Formula, Space group, Theory, Result
CuInSn, No. 131, GGA-PBEsol, unit cell volume 125.2 Å³; number of formula units Z 2
YSc2AlN4, R3m, PET-OMAD-S (machine-learned potential), unit cell volume (hexagonal axes) 268.6 Å³; number of formula units Z 3
kesterite Cu2ZnSiSe4, -, HSE06+D3, unit cell volume (16 atoms) 328.6 Å³
Ta4RhAl, I422, HSE, unit cell volume 203.6 Å³; number of atoms in the cell 12